K2MnCrCl6 [I4/m, tetragonal]; r2SCAN + spin-orbit coupling; magnetocrystalline anisotropy K 0.12 MJ/m³; magnetocrystalline anisotropy energy 0.088 meV per magnetic atom
CSe2 [P42/mnm, tetragonal], at 1 GPa; r2SCAN+D3(BJ) (remark: doubtful); direction-averaged hole mass mh (harmonic mean) 0.720 m0
BaNb3O7N [Cm, monoclinic]; r²SCAN; computed band gap 1.83 eV
Na2ZrTe2Se [C2/m, monoclinic]; r2SCAN+rVV10; energy above the ground-state hull 11 meV per atom; atomization energy per atom 3.91 eV atom⁻¹; ρ 4.76 g cm⁻³; E_form (SOC) -1.251 eV atom⁻¹